Computed values

silver indium sulfide AgInS₂ (space group No. 166)
functional: r²SCAN
hole effective mass in the ab plane: 0.64 m_e
c-axis hole effective mass: 0.36 m_e

potassium lead manganese chloride KPbMnCl₅ (space group No. 15)
functional: r2SCAN+U+rVV10
c-axis hole effective mass: 1.0 m_e
mh* (⊥ bc plane): 8.6 m_e
mh* (∥ b): 15 m_e

Hf₂ON₂ (space group No. 1)
functional: r²SCAN
effective mass of holes at an angle of 7° to [110]: 1.0 m_e
mh at 19° to the (001) plane normal: 2.2 m_e
effective mass of holes at an angle of 14° to [11̄1̄]: 6.7 m_e

cesium tin phosphide Cs₂SnP₂ (space group No. 72)
functional: r2SCAN+rVV10
c-axis hole effective mass: 0.86 m_e
mh* (∥ b): 1.2 m_e
hole effective mass along the a axis: 2.0 m_e

Ac(HF)(BF₄)₂F (space group No. 11)
functional: r²SCAN
mh* (∥ b): 2.5 m_e

AgMgVCl6 (space group P-31c)
functional: r2SCAN+U
hole effective mass in the ab plane: 8.6 m_e
c-axis hole effective mass: 3.6 m_e

C₃₆H₃₈N₄O₂ (space group No. 5)
functional: r2SCAN+rVV10
mh* (∥ b): 17 m_e
mh* (3° from c): 25 m_e

indium gallium chromium oxide InGaCr₂O₆ (space group No. 146)
functional: r2SCAN+U
hole effective mass in the ab plane: 5.5 m_e
c-axis hole effective mass: 2.8 m_e

potassium strontium actinium sulfide KSr₂AcS₄ (space group No. 10)
functional: r2SCAN+rVV10
effective hole mass mh parallel to [101]: 0.86 m_e
mh* (∥ b): 1.4 m_e
effective hole mass mh parallel to [101̄]: 2.8 m_e

AcZrSbO₆ (space group No. 163)
functional: r²SCAN
hole effective mass in the ab plane: 4.4 m_e
c-axis hole effective mass: 4.2 m_e

lanthanum chromium nitride La₂CrN₄ (space group No. 62)
functional: r²SCAN
hole effective mass along the a axis: 1.1 m_e
c-axis hole effective mass: 1.2 m_e
mh* (∥ b): 3.7 m_e

SmBi2O4Cl (space group P4/mmm)
functional: r²SCAN
hole effective mass in the ab plane: 0.99 m_e
c-axis hole effective mass: 1.6 m_e

GaSeBr (space group Pmn21)
functional: r2SCAN+rVV10
hole effective mass along the a axis: 0.50 m_e
c-axis hole effective mass: 2.0 m_e

La₂(C₃H₂O₆)₃·6H₂O (space group No. 155)
functional: r2SCAN+rVV10
hole effective mass in the ab plane: 6.5 m_e
c-axis hole effective mass: 2.5 m_e

Na2CdIrCl8 (space group P2/m)
functional: r2SCAN+rVV10
effective mass of holes at an angle of 11° to [101]: 3.3 m_e
effective mass of holes at an angle of 8° to [101̄]: 4.4 m_e
mh* (∥ b): 5.6 m_e

Ag2MgGeS4 (space group Pmn21)
functional: r²SCAN
hole effective mass along the a axis: 0.48 m_e
c-axis hole effective mass: 2.6 m_e
mh* (∥ b): 4.0 m_e

potassium thallium lanthanum oxide K₂TlLaO₄ (space group No. 10)
functional: r²SCAN
mh* (∥ b): 2.3 m_e
effective mass of holes at an angle of 17° to [101]: 3.4 m_e
effective mass of holes at an angle of 12° to [101̄]: 10 m_e

AgGaGeSe4 (space group I-4)
functional: r2SCAN+rVV10
hole effective mass in the ab plane: 1.2 m_e
c-axis hole effective mass: 1.8 m_e

strontium iron iridium oxide Sr₃Fe₂IrO₉ (space group No. 164)
functional: r2SCAN+U
hole effective mass in the ab plane: 3.8 m_e

BaPbCl4 (space group P4/mmm)
functional: r2SCAN+rVV10
hole effective mass in the ab plane: 1.4 m_e
c-axis hole effective mass: 1.8 m_e

C₁₆H₁₅ (space group No. 2)
functional: r2SCAN+rVV10
hole effective mass at 7° from the b axis: 1.2 m_e
hole effective mass at 10° from the normal to the bc plane: 5.4 m_e
mh at 3° to the (001) plane normal: 26 m_e

magnesium nickel cobalt oxide MgNi₄CoO₈ (space group No. 2)
functional: r2SCAN+U
hole effective mass at 18° from the b axis: 1.0 m_e
hole effective mass at 14° from the a axis: 2.9 m_e
mh at 9° to the (001) plane normal: 4.9 m_e

lanthanum gallium americium oxide La₃Ga₄AmO₁₂ (space group No. 6)
functional: r²SCAN
effective mass of holes at an angle of 20° to [101̄]: 35 m_e
mh* (∥ b): 45 m_e

magnesium tungsten oxide MgWO₄ (space group No. 15)
functional: r²SCAN
effective mass of holes at an angle of 14° to [101̄]: 2.1 m_e
mh* (∥ b): 3.4 m_e
effective mass of holes at an angle of 30° to [101]: 4.0 m_e